Calculated properties

Within derived from AMSET without the carriers' screening of phonons (r2SCAN's bands fitted to HSE06's, with spin-orbit coupling), and from the phonons' Boltzmann equation (r2SCAN+rVV10), LiZr3Co3SnBi2 (P3m1, no. 156) (temperature: 300) is found to have a p-type zT_max at 900 K with κ_lat extrapolated from 300 K of 0.57.